DFT results

formula & space group & theory & result \\
\hline
K7Mn7Sb3O18 & P-1 & r2SCAN+U & conventional cell volume 956.9 Å³; number of formula units Z 2 \\
CdAg3 & Pm-3m, no. 221 & vdW-DF-cx & conventional cell volume (4 atoms) 70.45 Å³ \\